Calculated properties

Formula; Space group; Functional; Remark; Result
CeNi3B2; P6/mmm; DFT (r2SCAN); -; "maximum magnetic moment on an individual atom 0.82 μB; saturation magnetization 0.22 T; magnitude of the spin polarization at the Fermi level 3 %"
GeNp2Se; R-3m; DFT (r2SCAN); -; "maximum magnetic moment on an individual atom 3.72 μB; saturation magnetization 0.00 T; magnitude of the spin polarization at the Fermi level 0.0 %"
Ag3Gd; Pm-3m; DFT (r2SCAN); -; "maximum magnetic moment on an individual atom 7.20 μB; saturation magnetization 0.00 T; magnitude of the spin polarization at the Fermi level 0.0 %; energy advantage of parallel spin alignment over the best alternative arrangement -5.8 meV per magnetic atom"
CsCuF6Mn; P-1; r2SCAN+U; -; "maximum magnetic moment on an individual atom 3.32 μB; saturation magnetization 0.25 T; energy advantage of parallel spin alignment over the best alternative arrangement -22 meV per magnetic atom"
ordered Na2.5Li1.5FeO5; P-1; r2SCAN+U; -; "maximum magnetic moment on an individual atom 2.57 μB; saturation magnetization 0.00 T; energy advantage of parallel spin alignment over the best alternative arrangement -28 meV per magnetic atom"
CoF8Ge; P2_1/c; r2SCAN+U; the magnetic order is undecided; "maximum magnetic moment on an individual atom 2.29 μB; saturation magnetization 0.28 T; energy advantage of parallel spin alignment over the best alternative arrangement 0.0 meV per magnetic atom"
Co5Zr; P6/mmm; DFT (r2SCAN); -; "maximum magnetic moment on an individual atom 1.84 μB; saturation magnetization 1.12 T; magnitude of the spin polarization at the Fermi level 58 %; energy advantage of parallel spin alignment over the best alternative arrangement 119 meV per magnetic atom"
VFeAs2; Pmc21; DFT (r2SCAN); -; "maximum magnetic moment on an individual atom 2.59 μB; saturation magnetization 0.00 T; magnitude of the spin polarization at the Fermi level 0.0 %; energy advantage of parallel spin alignment over the best alternative arrangement -38 meV per magnetic atom"
GdOPRu; P4/nmm; DFT (r2SCAN); -; "maximum magnetic moment on an individual atom 6.85 μB; saturation magnetization 0.00 T; magnitude of the spin polarization at the Fermi level 0.0 %; energy advantage of parallel spin alignment over the best alternative arrangement -6 meV per magnetic atom"
L12 InLa3; Pm-3m; r2SCAN+rVV10; -; "maximum magnetic moment on an individual atom 0.14 μB; saturation magnetization 0.06 T; magnitude of the spin polarization at the Fermi level 15 %; energy advantage of parallel spin alignment over the best alternative arrangement 0.9 meV per magnetic atom"
CuF4Fe; Pc; r2SCAN+U; -; "maximum magnetic moment on an individual atom 3.53 μB; saturation magnetization 0.00 T; energy advantage of parallel spin alignment over the best alternative arrangement -5 meV per magnetic atom"
Cr2O5Sr3; Immm; r2SCAN+U; -; "maximum magnetic moment on an individual atom 2.80 μB; saturation magnetization 0.00 T; energy advantage of parallel spin alignment over the best alternative arrangement -237 meV per magnetic atom"